Simulation summary

1. C24H46Cl2P2Pd (P-1): HSE06 theoretical smallest direct gap 4.13 eV, theoretical SOC-corrected band gap 3.80 eV
2. CdCN2 (cadmium cyanamide) (I-42d): HSE06 theoretical smallest direct gap 4.11 eV, theoretical SOC-corrected band gap 3.78 eV
3. Cu3AsSeS3 (Cm): HSE06 theoretical smallest direct gap 0.59 eV, theoretical SOC-corrected band gap 0.39 eV, theoretical direct gap Eg,dir with spin-orbit coupling included 0.58 eV
4. Ba4Ga4SnSe12 (P-421c): PBE theoretical smallest direct gap 1.32 eV; vs measured: band gap = 2.16 eV (tetragonal)
5. ordered BiTa1.5Nb1.5S6 (P-62m): HSE06 theoretical smallest direct gap 0.69 eV, density 6.57 g/cm3, decomposition energy ΔEd (compound minus competing phases) 2 meV atom⁻¹
6. Li2CuBr2Cl (Cmc2_1): HSE06 theoretical smallest direct gap 4.09 eV, theoretical SOC-corrected band gap 4.03 eV
7. γ-manganese tetraphosphide: HSE06 theoretical smallest direct gap 1.75 eV, theoretical SOC-corrected band gap 1.72 eV; vs measured: MnP4 (monoclinic 8-layer (8L), C2/c): band gap = 0.28 eV (single crystal, thermal gap, twice the resistivity activation energy, resistivity vs temperature)
8. ZnZrNb2O8 (P2): HSE06 theoretical smallest direct gap 4.92 eV, theoretical SOC-corrected band gap 4.85 eV
9. Cs3Cr2O8H (C2/c): r2SCAN theoretical smallest direct gap 3.30 eV
10. Ra2AmB6O12 (R-3): HSE06 theoretical smallest direct gap 1.24 eV
11. LiMgZnAlTe4 (I-4): r2SCAN+rVV10 theoretical smallest direct gap 2.13 eV
12. Co(O2)F2 (P2/c): r2SCAN+U+rVV10 theoretical smallest direct gap 2.96 eV